Computed values

When In2B2AsSb3 (P-4m2, no. 115) is calculated with PET-OMAD-S (machine-learned potential), the volume of the unit cell (Z = 1) is 191.0 Å³.

When Ca2SnSe4 (Cmmm, no. 65) is calculated with r²SCAN+rVV10, the volume of the unit cell (14 atoms) is 394.4 Å³ and the volume per atom is 28.17 Å³.